## Ca2RuO5 in P-1
r²SCAN results
unit cell volume (16 atoms): 207.8 Å³
volume per atom: 12.99 Å³

## La5SnSi2O in I4/mcm
r²SCAN results
unit-cell volume (36 atoms): 1027 Å³

## MoW2S3Se3 in Cm
PBE+D3(BJ) results
unit-cell volume (Z = 2): 336.1 Å³

## Re2BaP2 in I4/mmm
r²SCAN results
volume of the unit cell: 204.6 Å³
number of formula units Z: 2

## WNbMo2 in Fm-3m
GGA-PBEsol results
unit cell volume (Z = 4): 253.6 Å³

## Cu3As2O8 in P-1
HSE06 results
remark: not the ground state
unit cell volume: 159.5 Å³
number of atoms in the cell: 13
volume per atom: 12.27 Å³

## In3MgCo4 in P4/mmm
r2SCAN+rVV10 results
unit cell volume: 113.6 Å³
number of atoms in the cell: 8

## ZrSrBa5O8 in Immm
GGA-PBEsol results
volume of the unit cell (30 atoms): 591.8 Å³
volume per atom: 19.73 Å³